Simulation summary

YIrAl2 intermetallic (space group Cmcm); PET-OMat-S (machine-learned potential); lowest optical phonon at the zone centre (negative if imaginary) 90.03 cm⁻¹
La4Hg3Ga intermetallic (space group R-3m); PET-OMAD-S (machine-learned potential); lowest optical phonon at the zone centre (negative if imaginary) 30.15 cm⁻¹
vanadium platinum boride V2Pt6B (space group Fm-3m); SevenNet-l3i5 (machine-learned potential); lowest optical phonon at the zone centre (negative if imaginary) 20.70 cm⁻¹
S (space group Cmcm); PET-OMat-S+D3(BJ) (machine-learned potential); lowest optical phonon at the zone centre (negative if imaginary) 60.83 cm⁻¹
Sr3Sc2Cu2O5Se2 (space group I4/mmm); r²SCAN+D3(BJ); lowest optical phonon at the zone centre (negative if imaginary) 27.00 cm⁻¹; mean electronic relative permittivity 5.398; long-wavelength refractive index (mean over directions) 2.323; birefringence (extraordinary less ordinary index) -0.127
Ca2AsH (space group P-3m1); r2SCAN; lowest optical phonon at the zone centre (negative if imaginary) -482.6 cm⁻¹
lanthanum scandium sulfide LaSc3S4 (space group Pm-3m), +1.5% biaxial strain parallel to (001); HSE06; lowest optical phonon at the zone centre (negative if imaginary) 88.97 cm⁻¹
Ag6As2O6SeS (space group R3); PBEsol; lowest optical phonon at the zone centre (negative if imaginary) 16.90 cm⁻¹